{"formula": "CmAs", "sg": "Fm-3m, #225", "xc": "r2SCAN+rVV10", "total magnetic moment [μB per formula unit]": 7, "saturation magnetization [T]": 1.58, "spin polarization ratio at the Fermi level [%]": 70}